First-principles data

DFT-r2SCAN run on PrPdPb (space group No. 189) finished: ε_2^inter(3 eV) = 19, ε_2^inter(5 eV) = 8.2
DFT-r2SCAN run on Sr2MgIn3Sn4 (space group No. 115) finished: ε_2^inter(0.5 eV) = 38, ε_2^inter(0.75 eV) = 20, ε_2^inter(1 eV) = 16, ε_2^inter(1.25 eV) = 15, ε_2^inter(1.5 eV) = 16, ε_2^inter(2 eV) = 29
DFT-r2SCAN run on Fe3Co5 (space group P4/mmm) finished: ε_2^inter(0.5 eV) = 18, ε_2^inter(0.75 eV) = 14, ε_2^inter(1 eV) = 14, ε_2^inter(1.25 eV) = 10, ε_2^inter(1.5 eV) = 13, ε_2^inter(2 eV) = 16
DFT-r2SCAN run on Mg2RhCu2 (space group R-3m) finished: ε_2^inter(3 eV) = 8.0, ε_2^inter(5 eV) = 5.5
r2SCAN+rVV10 run on InSb2Te (space group No. 123) finished: ε_2^inter(0.5 eV) = 60, ε_2^inter(0.75 eV) = 19, ε_2^inter(1 eV) = 13, ε_2^inter(1.25 eV) = 16, ε_2^inter(1.5 eV) = 22, ε_2^inter(2 eV) = 21
DFT-r2SCAN run on TaSi (space group P213) finished: ε_2^inter(3 eV) = 14, ε_2^inter(5 eV) = 12
DFT-r2SCAN run on MgPd6As2 (space group No. 12) finished: ε_2^inter(3 eV) = 9.6, ε_2^inter(5 eV) = 5.8
DFT-r2SCAN run on La6PdGa2 (space group No. 189) finished: ε_2^inter(3 eV) = 8.8, ε_2^inter(5 eV) = 6.4
DFT-r2SCAN run on Ca2ZnN (space group No. 63) finished: ε_2^inter(0.5 eV) = 3.8, ε_2^inter(0.75 eV) = 16, ε_2^inter(1 eV) = 13, ε_2^inter(1.25 eV) = 6.9, ε_2^inter(1.5 eV) = 6.6, ε_2^inter(2 eV) = 11
r2SCAN+rVV10 run on AgTe2S (space group No. 8) finished: ε_2^inter(3 eV) = 14, ε_2^inter(5 eV) = 4.4
DFT-r2SCAN run on LaPtGa (space group P-6m2) finished: ε_2^inter(3 eV) = 9.6, ε_2^inter(5 eV) = 6.7
DFT-r2SCAN run on Zn2Ga5 (space group No. 15) finished: ε_2^inter(0.5 eV) = 129, ε_2^inter(0.75 eV) = 89, ε_2^inter(1 eV) = 62, ε_2^inter(1.25 eV) = 45, ε_2^inter(1.5 eV) = 34, ε_2^inter(2 eV) = 26
DFT-r2SCAN run on Pt5Cu6Zn (space group No. 71) finished: ε_2^inter(3 eV) = 11, ε_2^inter(5 eV) = 5.2
DFT-r2SCAN run on YMg5Ir2 (space group No. 71) finished: ε_2^inter(0.5 eV) = 55, ε_2^inter(0.75 eV) = 40, ε_2^inter(1 eV) = 40, ε_2^inter(1.25 eV) = 33, ε_2^inter(1.5 eV) = 26, ε_2^inter(2 eV) = 17
DFT-r2SCAN run on Au6Ge2Sb (space group No. 12) finished: ε_2^inter(0.5 eV) = 157, ε_2^inter(0.75 eV) = 92, ε_2^inter(1 eV) = 63, ε_2^inter(1.25 eV) = 49, ε_2^inter(1.5 eV) = 36, ε_2^inter(2 eV) = 22
DFT-r2SCAN run on Ni2RhGa3 (space group No. 123) finished: ε_2^inter(0.5 eV) = 49, ε_2^inter(0.75 eV) = 36, ε_2^inter(1 eV) = 26, ε_2^inter(1.25 eV) = 20, ε_2^inter(1.5 eV) = 11, ε_2^inter(2 eV) = 12